Crystal, Space group, System, Functional, Remark, Result
Ba3Sr2CaTe6, C2/m, at 600 K, r2SCAN+rVV10, -, cubic forces at classical thermal displacements percent of harmonic 29; four phonon percent of heat carrying phonons scattering 18; tunnelling percent of conductivity 12
orthorhombic CuTa2O6, Pmmm, -, r2SCAN+U, -, energy above hull 0.0 meV/atom; density 8.13 g/cm³; formation energy with spin-orbit coupling -2.666 eV/atom
Pt7InGe2Bi2, "I4/mmm, #139", -, DFT (r2SCAN), -, states at Fermi level with spin-orbit coupling 0.55 per eV per atom
AgSn3Te4, "I4/mmm, #139", -, r2SCAN+rVV10, -, states at the Fermi level 0.40 per eV per atom
Er2Fe17C3, "R-3m, #166", -, DFT (r2SCAN), -, net moment without 4f moments 41.82 μB per formula unit; magnetisation without 4f moments 1.79 T; spin polarisation at Fermi level percent without 4f moments 38
zinc-blende cadmium(II) selenide, "F-43m, #216", "(110) face, CdSe termination above CdSe", r2SCAN+rVV10, -, surface energy 0.47 J/m²
Sr18AgAu32, "Pmm2, #25", -, r2SCAN+rVV10, -, calculated band gap 0.00 eV
Ca2VO4Cl, "Pbcm, #57", "substitutional Pm impurity at the Ca site, direct coordinates 0.12 0.25 0, Wyckoff symbol 4c", r2SCAN with HSE06 band edges, further charges may be stable, unpaired electrons outside 4f shells (charge +1) 0.00; unpaired electrons outside 4f shells (charge 0) 1